Computed values

Within r2SCAN+rVV10, Tl6SCl4 in P4/mnc, tetragonal is found to have a conduction-band effective mass of 0.38 m_0. C16H6F4N2O2 in P21/c, monoclinic (6 GPa) was studied in r2SCAN+D3(BJ)-ATM (remark: doubtful), where its conduction-band effective mass equals 3.91 m_0. Within r2SCAN+rVV10, Na6Ge2Se7 in C2/c, monoclinic is found to have a conduction-band effective mass of 0.40 m_0. RuDySr2O6 in P21/c, monoclinic was studied in r2SCAN, where its conduction-band effective mass equals 0.99 m_0. CsRb3Gd4S8 in R-3m was studied in HSE06, where its conduction-band effective mass equals 0.52 m_0. Within r2SCAN+U, layered LiCoO2 in R-3m is found to have a conduction-band effective mass of 1.80 m_0. C14H13N3OS in P-1 was studied in r2SCAN+rVV10, where its conduction-band effective mass equals 3.30 m_0. Within PBEsol, Al3Cd3SbAs2Se3 in Cm, monoclinic is found to have a conduction-band effective mass of 0.08 m_0. Within r2SCAN+U, RuCoF6 in R-3, rhombohedral is found to have a conduction-band effective mass of 21.00 m_0. Within SOGGA, Pb2HgBr4 in C2/m, monoclinic is found to have a conduction-band effective mass of 0.24 m_0. Within r2SCAN, TiEuSrO4 in I4mm, tetragonal is found to have a conduction-band effective mass of 2.70 m_0. Within r2SCAN+U, Rb2KWF6 in Fm-3m is found to have a conduction-band effective mass of 0.52 m_0. V8MgO20 in Pm, monoclinic was studied in HSE06, where its conduction-band effective mass equals 3.50 m_0. CoZnCsH6 in P312, trigonal was studied in PBEsol, where its conduction-band effective mass equals 0.82 m_0. Within r2SCAN, Sn2Zn2K3Rb in Pm, monoclinic is found to have a conduction-band effective mass of 0.83 m_0. Within HLE16, KCuTe in P-6m2 is found to have a conduction-band effective mass of 0.20 m_0. Within r2SCAN, AlGa5InAs7 in R3m, rhombohedral is found to have a conduction-band effective mass of 0.05 m_0. Within r2SCAN, MnNa5S4 in Pmmn, orthorhombic is found to have a conduction-band effective mass of 3.30 m_0. Within PBEsol, PbMnZnF6 in P312 is found to have a conduction-band effective mass of 0.59 m_0. α-AgGaO2 in R-3m was studied in HSE06 with spin-orbit coupling where it matters, over all directions, where its conduction-band effective mass equals 0.37 m_0. Within r2SCAN+D3(BJ), ruthenium(VIII) oxide in C2/c, monoclinic is found to have a conduction-band effective mass of 2.36 m_0. VK2Se3 in P-1, triclinic was studied in r2SCAN+rVV10, where its conduction-band effective mass equals 6.20 m_0. Within AK13, Cu2Ba2O3 in C2/m, monoclinic is found to have a conduction-band effective mass of 1.07 m_0. calcium oxalate in C2/m, monoclinic was studied in r2SCAN, where its conduction-band effective mass equals 4.80 m_0.